First-principles data

Calculations on Ga₄Pt₃TiLa₂ (P-4m2) with r2SCAN yield an unscreened Drude plasma energy of 3.90 eV, a smallest eigenvalue of the unscreened plasma frequency tensor of 2.94 eV, a lowest volume plasmon energy E_p of 13.82 eV, a negative of the ratio of the real to the imaginary part of the permittivity at 633 nm of 0.45, a solar energy absorption of an opaque layer of 40 % and a visible light transmittance of a 10 nm film of 31 %.
With r2SCAN, we obtain for Ba2Au4ZnGe3 (P-4m2) an unscreened Drude plasma energy of 4.23 eV, a smallest eigenvalue of the unscreened plasma frequency tensor of 3.32 eV, a lowest volume plasmon energy E_p of 11.56 eV, a negative of the ratio of the real to the imaginary part of the permittivity at 633 nm of 0.04, a solar energy absorption of an opaque layer of 41 % and a visible light transmittance of a 10 nm film of 24 %.
Calculations on Al₂Cs₂GeSi (P4mm) with r2SCAN yield an unscreened Drude plasma energy of 2.08 eV, a smallest eigenvalue of the unscreened plasma frequency tensor of 0.24 eV, a lowest volume plasmon energy E_p of 0.63 eV, a width of the transparent window on the high-energy side of the plasmon of 0.01 eV, a solar energy absorption of an opaque layer of 63 % and a visible light transmittance of a 10 nm film of 36 %.
With r2SCAN, we obtain for MnCo₃N₄ (I-42m) an unscreened Drude plasma energy of 2.43 eV, a smallest eigenvalue of the unscreened plasma frequency tensor of 2.26 eV, a lowest volume plasmon energy E_p of 10.08 eV, a negative of the ratio of the real to the imaginary part of the permittivity at 633 nm of 0.10, a solar energy absorption of an opaque layer of 39 % and a visible light transmittance of a 10 nm film of 22 %.